compound  space group  method  result
monoclinic LiBS4  C2/c, #15  r2SCAN  volume of the conventional unit cell (24 atoms) 453.4 Å³
Zn2InAl2  I4/mmm  HSE06  unit cell volume (Z = 2) 188.4 Å³
Sn3O4  P21/c  rev-vdW-DF2  unit-cell volume (Z = 2) 235.1 Å³
orthorhombic Ga4Si  Pmma, #51  r2SCAN  unit-cell volume 1475 Å³; number of atoms in the cell 80